First-principles data

LDA run on trigonal AlHfZrC in #164 finished: unit cell volume = 130.8 Å³, number of formula units Z = 2, volume per atom = 16.35 Å³
HISS+SOC run on tetragonal AuPt2Hf in #139 finished: unit cell volume (8 atoms) = 131.4 Å³, volume per atom = 16.42 Å³